- rhombohedral CaPd₄ZnGa₂ [R-3m]: r2SCAN volume 16.8 Å³/atom
- tetragonal Ca₂YSnN [P4/mmm]: r2SCAN sunlight absorbed by an opaque piece 63 %, daylight through a 10 nm film 39 %, width of hyperbolic range 0.00 eV, mean interband ε2 from 800 to 2500 nm 9.3
- tetragonal AgCuAl₂S₄ [I-42m]: SOGGA11 (remark: doubtful: it includes the strain energy of another functional's geometry) energy of formation -0.68 eV/atom
- I-42d CuAlTe₂ (001) covered by Im-3m Mo (100): r2SCAN+rVV10 (remark: this method failed a lab check: work of separation) work of separation 2.49 J/m²